Calculated properties

Within LDA, In2Ni9Sb (space group P-3m1, trigonal) (remark: doubtful: it includes the strain energy of another functional's geometry) is found to have an energy of mixing from Ni3In and Ni3Sb in the Pm-3m structure of -26.75 meV/atom.